Simulation summary

NdCrB4 in Cmmm, temperature: 300 by HSE06 → fractional four-phonon scattering rate Γ4/Γ_tot of heat-carrying phonons at 300 K from the HSE06 Boltzmann transport equation (BTE) 1.1 %, phonon MFP at 50% of cumulative κL at 300 K from the HSE06 Boltzmann transport equation 259.9 nm, ΔκL/κL from natural to isotopically pure composition (HSE06, 300 K) 13.0 %
MnNi6Cu5 in P2/m by r2SCAN → ΔHf 0.02 eV atom⁻¹
AuRhSe4 in C2/m by r2SCAN → N(EF) with SOC 0.11 per eV per atom
C26H10N4S4 in P-1 by r2SCAN+rVV10 → density of states effective mass for electrons 3.7 mₑ, effective density of states at the conduction band edge at 300 K 1.8e+20 per cm³, gap to the next-higher conduction band 1.99 eV, mh 6.4 mₑ, density of states effective mass of holes 8.5 mₑ, hole effective density of states (Nv) at 300 K 6.2e+20 per cm³
YRe4Si2 in P42/mnm by r2SCAN → plasma frequency 3.71 eV, vF,rms 4.22 ×10⁵ m/s, electrical resistivity times electron MFP 15.9 ×10⁻¹⁶ Ω m², minimum unscreened plasma frequency 3.10 eV, ħω_p (max) 4.71 eV, best-axis ρλ 10.6 ×10⁻¹⁶ Ω m²
BaVI4 in P2/m by PET-OMat-S+D3(BJ) (machine-learned potential) → ΔHf -1.31 eV atom⁻¹
Ag4Pd4Ge in I4/mmm by PET-OMat-S (machine-learned potential) (remark: without LO-TO splitting) → top zone-centre optical mode 177 cm⁻¹
Ag2CdSiSeS3 in Cm by r2SCAN → bulk modulus K 59 GPa
Cd(HF)(AsF6)2 in P21/c, small hole polaron by r2SCAN → self-trapping energy 2.25 eV, Et − Ev 5.33 eV, lattice distortion energy 3.08 eV
TiNbAl2 in P4/mmm by r2SCAN → near-Fermi-level density of states (DOS, window half-width ≈ 0.2 eV) 0.554 states/eV per atom, mean Fermi speed 5.107 10⁵ m/s, Hill shear modulus 68.96 GPa, Hill Young's modulus EH 177.5 GPa, elastic tensor component C11 176.8 GPa, elastic tensor component C12 136.0 GPa
non-crystalline Si19.7La13.9Al5O48.5N12.9 by HSE06 (remark: a learned potential made the glass) → calculated bandgap with tail states 4.444 eV
triclinic Ag2Mo2O7, point defect N(O), site 2i at 0.14 0.75 0.84, in equilibrium with the phases into which the crystal would decompose by r2SCAN with HSE06 band edges → defect formation energy E^f for a mid-gap Fermi level 3.70 eV